ordered Ga₀.₅Al₀.₅N in P4/mmm, no. 123, ε_[100] = -1.5%, uniaxial by DFT-PBEsol => long-wavelength refractive index (mean over directions) 2.536
AuCuAl2O4 in P-6m2 by DFT-PBEsol => long-wavelength refractive index (mean over directions) 2.701